Computed values

RPBE gives the (01-12) face of rhombohedral Laves phase Sm2Rh3Ga a RPBE adsorption energy of C of 1.60 eV.

RPBE gives the (001) face of SrNb4O6 (P4/mmm, No. 123) a RPBE adsorption energy of C of 5.42 eV.